First-principles data

compound  method  W_sep [J/m²]  minimum atom–atom distance between film and substrate [Å]  ΔΦ (Ag relative to MoN) [eV]
silver(100) [Fm3̄m]/molybdenum mononitride (101̄0) [P6₃mc]  r2SCAN+rVV10  2.05  2.16  -0.114